Computed values

According to DFT (r2SCAN), ZrMn4Pt15 in P4/mmm has a magnetization M of 0.93 μB/atom.
At the r²SCAN+D4 level, trigonal UBi2O6 in P-3m1 (under biaxial strain of +3% in the (0001) plane) shows a hole effective mass m_h* harmonically averaged over directions of 1.727 m_e, an E(ε) − E(0) of 18.54 meV per atom and a mean in-plane normal stress in the tension-positive convention of 6.912 GPa.